DFT results

orthorhombic Ta-Rh-Pd compound Ta3Rh3Pd2 (space group Pmmm) / r2SCAN / reflectance at 450 nm 59 % / reflectance at 550 nm 62 % / reflectance at 633 nm 61 % / reflectance at 650 nm 62 %
orthorhombic Pd-Cu-Bi compound Pd6Cu5Bi (space group Cmmm) / r2SCAN / reflectance at 450 nm 57 % / reflectance at 550 nm 61 % / reflectance at 633 nm 61 % / reflectance at 650 nm 62 %
cubic Ca6Bi2NS (space group Fm-3m) / r²SCAN+rVV10 / reflectance at 450 nm 38 % / reflectance at 550 nm 28 % / reflectance at 633 nm 21 % / reflectance at 650 nm 20 %
rhombohedral Sc-Pd-Zn-In compound Sc4PdZn2In (space group R-3m) / r2SCAN / reflectance at 450 nm 43 % / reflectance at 550 nm 45 % / reflectance at 633 nm 48 % / reflectance at 650 nm 47 %
monoclinic Zr-In compound Zr2In (space group C2/m) / r2SCAN / reflectance at 450 nm 56 % / reflectance at 550 nm 54 % / reflectance at 633 nm 53 % / reflectance at 650 nm 53 %
orthorhombic Zn-Al compound Zn3Al2 (space group Fddd) / r2SCAN / reflectance at 450 nm 86 % / reflectance at 550 nm 83 % / reflectance at 633 nm 79 % / reflectance at 650 nm 78 %
rhombohedral Sr-Cu-Au-Ga compound SrCuAu4Ga2 (space group R-3m) / r2SCAN / reflectance at 450 nm 60 % / reflectance at 550 nm 70 % / reflectance at 633 nm 75 % / reflectance at 650 nm 75 %
tetragonal lithium platinum arsenide Li3Pt2As (space group I41/amd) / r2SCAN / reflectance at 450 nm 54 % / reflectance at 550 nm 53 % / reflectance at 633 nm 51 % / reflectance at 650 nm 51 %
tetragonal Zr2PdPtCu2Al2 (space group P-4m2) / r2SCAN / reflectance at 450 nm 41 % / reflectance at 550 nm 42 % / reflectance at 633 nm 48 % / reflectance at 650 nm 50 %
Tl4N2Br5 (space group C2/m) / r²SCAN+rVV10 / reflectance at 450 nm 13 % / reflectance at 550 nm 12 % / reflectance at 633 nm 13 % / reflectance at 650 nm 14 %
orthorhombic Sc-Mg-Zn compound ScMgZn3 (space group Cmcm) / r2SCAN / reflectance at 450 nm 60 % / reflectance at 550 nm 56 % / reflectance at 633 nm 65 % / reflectance at 650 nm 66 %
YZr4N6 (space group Cmcm) / r2SCAN / reflectance at 450 nm 27 % / reflectance at 550 nm 20 % / reflectance at 633 nm 15 % / reflectance at 650 nm 14 %
rhombohedral Y8As3PS3 (space group R-3m) / r2SCAN / reflectance at 450 nm 26 % / reflectance at 550 nm 19 % / reflectance at 633 nm 23 % / reflectance at 650 nm 26 %
Mg2HfTa3N6 (space group C2/m) / r2SCAN / reflectance at 450 nm 37 % / reflectance at 550 nm 54 % / reflectance at 633 nm 53 % / reflectance at 650 nm 53 %
hexagonal Li-Rh compound Li2Rh (space group P6/mmm) / r2SCAN / reflectance at 450 nm 68 % / reflectance at 550 nm 68 % / reflectance at 633 nm 68 % / reflectance at 650 nm 67 %
RhBi3Te (space group P21/m) / r²SCAN+rVV10 / reflectance at 450 nm 53 % / reflectance at 550 nm 53 % / reflectance at 633 nm 52 % / reflectance at 650 nm 52 %
hexagonal zirconium gallium tin nitride Zr4GaSnN2 (space group P-6m2) / r2SCAN / reflectance at 450 nm 56 % / reflectance at 550 nm 55 % / reflectance at 633 nm 51 % / reflectance at 650 nm 51 %
CaLa2Au (space group Cmcm) / r2SCAN / reflectance at 450 nm 53 % / reflectance at 550 nm 65 % / reflectance at 633 nm 65 % / reflectance at 650 nm 64 %
orthorhombic Sc-Pd-Cu-In compound Sc2PdCuIn4 (space group Amm2) / r2SCAN / reflectance at 450 nm 48 % / reflectance at 550 nm 51 % / reflectance at 633 nm 54 % / reflectance at 650 nm 55 %
orthorhombic rhodium diphosphide (space group Pnnm) / r2SCAN / reflectance at 450 nm 42 % / reflectance at 550 nm 43 % / reflectance at 633 nm 43 % / reflectance at 650 nm 43 %
tetragonal V-Mn-Ru compound VMnRu2 (space group P4/mmm) / r2SCAN / reflectance at 450 nm 65 % / reflectance at 550 nm 65 % / reflectance at 633 nm 66 % / reflectance at 650 nm 65 %
cubic lutetium iridium germanide Lu4Ir7Ge6 (space group Im-3m) / r2SCAN / reflectance at 450 nm 52 % / reflectance at 550 nm 48 % / reflectance at 633 nm 47 % / reflectance at 650 nm 46 %
Ca2YSn9 (space group P4/mmm) / r2SCAN / reflectance at 450 nm 75 % / reflectance at 550 nm 81 % / reflectance at 633 nm 81 % / reflectance at 650 nm 81 %
LaPd4Al8 (space group I4/mmm) / r2SCAN / reflectance at 450 nm 51 % / reflectance at 550 nm 54 % / reflectance at 633 nm 57 % / reflectance at 650 nm 57 %